r2SCAN+rVV10 gives amorphous B64Al20Mg16 oxide (remark: a learned potential made the glass) a mass density of 2.281 g/cc, a Young's modulus E of 59.205 GPa, a ⟨CN_cation⟩ of 3.637, an average distance between bonded atoms of 1.621 Å and a formation energy per atom of -2.734 eV atom⁻¹.

r2SCAN+rVV10 predicts that Ti$_4$Hg$_2$BiAgO$_{12}$ (space group Immm) has a ρ of 8.07 g/cc, an energy above the convex hull of competing phases of 49 meV atom⁻¹ and an atomisation energy per atom of 5.32 eV atom⁻¹.

DFT (r2SCAN) gives GaAl3NAs3 (space group P3m1) a ρ of 4.161 g/cc, a mean nearest-neighbour (NN) spacing of 2.235 Å, a length of lattice vector a of 3.801 Å, a length of lattice vector c of 12.42 Å and an average distance from the N site to its 4 nearest neighbors of 2.142 Å.

r2SCAN+rVV10 gives amorphous Sb24Ge6Se70 (remark: a learned potential made the glass) a mass density of 4.83 g/cc.

DFT (r2SCAN) predicts that Mo$_5$MgS$_8$ (space group F$\bar{4}$3m) has a ρ of 4.873 g/cc, a mean nearest-neighbour (NN) spacing of 2.324 Å, a length of lattice vector a of 10.12 Å and an average distance from the S site to its 4 nearest neighbors of 2.444 Å.

DFT (r2SCAN) gives amorphous Ni80B20 (remark: a learned potential made the glass) a mass density of 8.466 g/cc, a mean coordination number (MCN) of 11.9, an average distance between bonded atoms of 2.375 Å and a formation energy per atom of -0.0566 eV atom⁻¹.

hybrid DFT (HSE06) gives Mg2HgZn2Te5 (space group R3m) a ρ of 5.262 g/cc, a mean nearest-neighbour (NN) spacing of 2.730 Å, a length of lattice vector a of 4.487 Å, a length of lattice vector c of 55.27 Å and an average distance from the Te site to its 4 nearest neighbors of 2.754 Å.

DFT (r2SCAN) gives Sn$_2$GaSr (space group C2/c) (remark: elastically unstable) a ρ of 5.86 g/cc.

DFT (r2SCAN) predicts that GaPt$_3$La$_2$Ge$_4$ (space group P$\bar{4}$m2) has a ρ of 10.3 g/cc.

r2SCAN+rVV10 gives amorphous Hf40La25Ta23Sr12 oxide (remark: a learned potential made the glass) a mass density of 7.70 g/cc.

DFT (r2SCAN) gives AuNb$_4$ (space group I4/m) a ρ of 10.54 g/cc, a mean nearest-neighbour (NN) spacing of 2.840 Å, a length of lattice vector a of 7.186 Å, a length of lattice vector c of 3.469 Å and an average distance from the Nb site to its 14 nearest neighbors of 3.045 Å.

DFT-PBEsol gives Fe$_2$RuTi (space group P4/mmm) (remark: not the ground state) a ρ of 8.646 g/cc, a mean nearest-neighbour (NN) spacing of 2.511 Å, a length of lattice vector a of 3.551 Å, a length of lattice vector c of 3.969 Å and an average distance from the Ti site to its 12 nearest neighbors of 2.612 Å.

r2SCAN+U gives PdCuO$_2$ (space group I4$_1$22) a ρ of 7.22 g/cc and an energy above the convex hull of competing phases of -34 meV atom⁻¹.

r2SCAN+rVV10 gives In–Ge–Se glass (20 at.% In, 37 at.% Ge and 43 at.% Se) (remark: a learned potential made the glass) a mass density of 5.299 g/cc, a Young's modulus E of 39.298 GPa, a mean coordination number (MCN) of 3.363, an average distance between bonded atoms of 2.592 Å and a formation energy per atom of -0.231 eV atom⁻¹.

DFT (r2SCAN) gives PdPt$_5$Mo$_4$ (space group P4/mmm) a ρ of 16.07 g/cc, a mean nearest-neighbour (NN) spacing of 2.723 Å, a length of lattice vector a of 2.730 Å, a length of lattice vector c of 20.32 Å and an average distance from the Mo site to its 12 nearest neighbors of 2.771 Å.

DFT (r2SCAN) gives Ti10Ga3Sb3 (space group P-62m) a ρ of 6.23 g/cc, an energy above the convex hull of competing phases of 48 meV atom⁻¹, an atomisation energy per atom of 4.48 eV atom⁻¹ and a DOS at E$_F$ of 0.61 per eV per atom.

DFT-PBEsol gives Ni$_4$Co$_2$MoMn (space group P4/mmm) (superlattice, 1/1 stacking) a ρ of 9.485 g/cc, a mean nearest-neighbour (NN) spacing of 2.469 Å, a length of lattice vector a of 3.492 Å, a length of lattice vector c of 7.230 Å, a mean interatomic distance between manganese and its 12 nearest neighbouring atoms of 2.491 Å and a mean interatomic distance between molybdenum and its 12 nearest neighbouring atoms of 2.505 Å.

r2SCAN+U predicts that Cu2V3W(PO4)6 (space group P1) has a ρ of 3.81 g/cc.

DFT (r2SCAN) predicts that ZrSm$_2$PbO$_7$ (space group Pmm2) has a ρ of 7.67 g/cc.

DFT (r2SCAN) predicts that Sn$_2$CoSc$_8$ (space group Immm) has a ρ of 4.50 g/cc.

r2SCAN+U gives V$_2$MgO$_4$ (space group I4$_1$/a) a ρ of 4.22 g/cc and an energy above the convex hull of competing phases of -32 meV atom⁻¹. Experimentally, V2MgO4 (magnesiocoulsonite, spinel, Fd-3m) has a density of 4.31 g/cm³ (natural mineral).

r2SCAN+rVV10 predicts that ZnSb$_2$O$_3$Cl$_2$ (space group Pnma) has a ρ of 4.69 g/cc.

DFT (r2SCAN) predicts that RuZr$_6$Si$_2$ (space group P$\bar{6}$2m) has a ρ of 6.599 g/cc, a mean nearest-neighbour (NN) spacing of 2.776 Å, a length of lattice vector a of 7.579 Å, a length of lattice vector c of 3.564 Å and an average distance from the Si site to its 9 nearest neighbors of 2.883 Å.

DFT (r2SCAN) predicts that CaMnZnP2 (space group P21/m) has a ρ of 3.84 g/cc, an energy above the convex hull of competing phases of 5 meV atom⁻¹ and an atomisation energy per atom of 3.63 eV atom⁻¹.

r2SCAN+U predicts that NbCuO$_3$ (space group C2/m) has a ρ of 4.69 g/cc and an energy above the convex hull of competing phases of 40 meV atom⁻¹.

DFT (r2SCAN) gives GaPO4 (space group P6222) a ρ of 3.03 g/cc, an energy above the convex hull of competing phases of 49 meV atom⁻¹ and an atomisation energy per atom of 5.19 eV atom⁻¹. In experiments on GaPO4 (trigonal, P3121), the density is 3.567 g/cm³.

DFT (r2SCAN) predicts that MnZr$_3$O (space group Pm$\bar{3}$m) (-1% strain applied along the [110] axis) has a ρ of 6.523 g/cc, a mean nearest-neighbour (NN) spacing of 2.399 Å, a smallest first-neighbour distance of oxygen of 2.217 Å, a maximum first-shell bond length around oxygen of 2.232 Å and an average transverse strain of 0.326 %.

DFT (r2SCAN) gives InPt (space group P6/mmm) (non-spin-polarized) a ρ of 12.53 g/cc, an atomisation energy per atom of 4.63 eV atom⁻¹ and a DOS at E$_F$ of 0.242 per eV per atom.

DFT (r2SCAN) predicts that AlCo$_4$Fe$_5$ (space group P4mm) has a ρ of 7.75 g/cc, an atomisation energy per atom of 4.80 eV atom⁻¹ and a DOS at E$_F$ of 0.358 per eV per atom.

DFT (r2SCAN) predicts that NiSi$_3$ (space group Pm$\bar{3}$m) has a ρ of 4.27 g/cc, an energy above the convex hull of competing phases of 199 meV atom⁻¹, an atomisation energy per atom of 4.73 eV atom⁻¹ and a DOS at E$_F$ of 0.39 per eV per atom.

DFT (r2SCAN) gives Fe13Si3 (space group Pm-3m) a ρ of 7.42 g/cc.

r2SCAN+rVV10 predicts that amorphous Al56B33Si11 oxide (remark: a learned potential made the glass) has a mass density of 2.641 g/cc, a Young's modulus E of 109.030 GPa, a ⟨CN_cation⟩ of 4.004, an average distance between bonded atoms of 1.680 Å and a formation energy per atom of -2.938 eV atom⁻¹.